Computed values

According to DFT (LDA), Hg2S2Te3Zn3 [Imm2] has a unit-cell volume of 524.7 Å³ and a number of atoms in the cell of 20.
According to hybrid DFT (HSE06), FeInRuV [F-43m] has a unit-cell volume (Z = 4) of 221.9 Å³.